formula & symmetry & functional & result \\
\hline
rhombohedral magnesium germanium nitride (MgGeN2) & R3m & PET-OMAD-S (machine-learned potential) & wavenumber of the lowest-lying optical phonon at the Brillouin zone centre (negative if imaginary) 128.9 cm-1; coefficient of linear expansion at room temperature averaged over the three principal axes 5.738 10⁻⁶/K; linear thermal expansivity normal to the c-axis at room temperature 6.669 10⁻⁶/K; α_c at room temperature 3.877 10⁻⁶/K; Gruneisen gamma at room temperature 0.966; isobaric heat capacity C_p at room temperature 70.76 J/(mol K) \\
tetragonal NaSmNiO4 & I4mm & PBEsol, harmonic & edge ratio ν_high/ν_low of the lowest-frequency vibrational band gap calculated with PBEsol (1 if no gap opens) 1.15; PBEsol zero-point energy 58.2 meV atom⁻¹; S_vib (298 K, PBEsol) 151.2 J/(mol K) \\
CsCl-type LaIn & - & PBEsol & coefficient of linear expansion at room temperature averaged over the three principal axes 11.95 10⁻⁶/K; Gruneisen gamma at room temperature 1.391; isobaric heat capacity C_p at room temperature 50.66 J/(mol K); entropy at 298.15 K 99.34 J/(mol K) \\
cubic lutetium dihydride (LuH2) & - & PBEsol & wavenumber of the lowest-lying optical phonon at the Brillouin zone centre (negative if imaginary) 1000 cm-1; coefficient of linear expansion at room temperature averaged over the three principal axes 5.854 10⁻⁶/K; Gruneisen gamma at room temperature 0.990; isobaric heat capacity C_p at room temperature 32.28 J/(mol K); entropy at 298.15 K 44.28 J/(mol K) \\